CCoCrFeY (Pmmm), -4.5% (001) biaxial strain; PBEsol+DMFT; electronic specific heat coefficient: 25.305 mJ/(mol K²)
Y2Cu5Zn5 (Pmmm); DFT (r2SCAN); formation energy relative to the convex hull: 0.0 meV atom⁻¹; cohesion energy: 3.24 eV atom⁻¹; DOS at the Fermi level: 0.50 per eV per atom; Sommerfeld parameter γ from the bare DOS at E_F: 14.3 mJ/(mol K²); calculated density: 7.36 g cm⁻³